Calculated properties

At the HSE06+D3 level, Ta2NbSe6H3 [Cm, No. 8] shows a unit cell volume of 402.3 Å³ and a number of formula units Z of 2.

According to PBEsol, LaAlPb [I41md] has a cell volume V of 326.1 Å³, a number of atoms in the cell of 12 and a volume per atom of 27.17 Å³.

At the rev-vdW-DF2 level, W3S2Se4 [P3m1] shows a cell volume V of 182.6 Å³ and a number of formula units Z of 1.

At the r²SCAN+rVV10 level, CaNiSi2 [Cmcm, No. 63] shows a conventional cell volume of 264.6 Å³ and a number of formula units Z of 4.

According to WC, Zr4CN3 [P4/mmm, No. 123] has a cell volume of 96.80 Å³ and a number of atoms in the cell of 8.

According to PBE0, Zr5Sn3 [P63/mcm, No. 193] has a unit cell volume (Z = 2) of 360.0 Å³ and a volume per atom of 22.50 Å³.

According to r²SCAN, CaNi3Zn8 [I41/amd, No. 141] has a unit cell volume of 689.8 Å³, a number of formula units Z of 4 and a volume per atom of 14.37 Å³.

At the r²SCAN level, InGaAl6Sb8 [Cm, No. 8] shows a volume of the conventional unit cell of 964.0 Å³ and a number of atoms in the cell of 32.

According to PBE, TiSiTaC3 [C2221, No. 20] has a volume of the conventional unit cell (24 atoms) of 303.5 Å³ and a volume per atom of 12.65 Å³.

According to r²SCAN+D3(BJ), Nb2CdCl6 [C2/m, No. 12] has a cell volume V of 386.5 Å³ and a number of formula units Z of 2.

At the r²SCAN+D3(BJ)-ATM level, AlB2N2P [P3m1, No. 156] shows a unit cell volume (12 atoms) of 125.2 Å³.

According to MACE-MPA-0 (machine-learned potential), Nb4CdAlC2 [P-6m2, No. 187] has a volume of the unit cell (8 atoms) of 123.9 Å³ and a volume per atom of 15.49 Å³.

At the SevenNet-0 (machine-learned potential) level, AgInGe2O6 [R3, No. 146] shows a conventional cell volume (hexagonal axes, 30 atoms) of 332.9 Å³ and a volume per atom of 11.10 Å³.

According to r²SCAN, PrCuPb [P63/mmc] has a cell volume V (6 atoms) of 149.4 Å³ and a volume per atom of 24.90 Å³.

According to r²SCAN, Ti3W5 [I-4m2, No. 119] has a cell volume of 254.5 Å³ and a number of atoms in the cell of 16.

At the r²SCAN level, CsRbSn2Br6 [R32, No. 155] shows a volume of the unit cell (hexagonal axes, 30 atoms) of 1159 Å³ and a volume per atom of 38.63 Å³.

At the optB88-vdW level, beta-Ag2MoO4 shows a unit cell volume (Z = 8) of 818.2 Å³ and a volume per atom of 14.61 Å³.

At the PBEsol level, BaEu4Ca [P4/mmm] shows a unit cell volume of 248.0 Å³ and a number of atoms in the cell of 6.

According to PBEsol, Li2NaZnF6 [Fm-3m, No. 225] has a unit cell volume (Z = 4) of 521.9 Å³.

According to PET-OMat-S (machine-learned potential), Ti4InSiC2 [P-6m2] has a volume of the conventional unit cell (Z = 1) of 112.7 Å³.

At the r²SCAN level, MgNb3Co8 [P3m1, No. 156] shows a unit cell volume of 156.1 Å³, a number of formula units Z of 1 and a volume per atom of 13.01 Å³.

According to HSE06, LiCuBeSiS4 [I-4] has a unit-cell volume of 275.2 Å³, a number of formula units Z of 2 and a volume per atom of 17.20 Å³.

At the PBEsol level, gamma-TiCu shows a cell volume V (Z = 2) of 55.31 Å³.

According to LDA, pyrite-type GeN2 has a volume of the unit cell of 100.6 Å³ and a number of formula units Z of 4.

According to r²SCAN+rVV10, VP4 [C2/c, No. 15] has a unit cell volume of 327.2 Å³ and a number of atoms in the cell of 20.

According to r²SCAN, Yb4As2O [I4/mmm, No. 139] has a unit cell volume of 299.4 Å³ and a number of atoms in the cell of 14.

According to GAM, NbNi2 [Immm, No. 71] has a cell volume of 79.38 Å³ and a number of atoms in the cell of 6.

According to r²SCAN+U, ZnV2O4 [P1, No. 1] has a volume of the unit cell (42 atoms) of 447.7 Å³.

At the PBEsol level, Ni3GaC [Pm-3m] shows a unit-cell volume of 52.04 Å³ and a number of formula units Z of 1.

According to r²SCAN+U+rVV10, AlMoI2Br4 [Pmc21, No. 26] has a unit cell volume of 537.1 Å³, a number of formula units Z of 2 and a volume per atom of 33.57 Å³.

According to PET-MAD-S 1.6+D3(BJ) (machine-learned potential), Hf5SSe9 [Cm, No. 8] has a unit cell volume of 745.8 Å³ and a number of formula units Z of 2.

At the HSE06 level, Y3Fe2Cd [P4/mmm, No. 123] (remark: doubtful) shows a unit cell volume of 144.5 Å³, a number of formula units Z of 1 and a volume per atom of 24.08 Å³.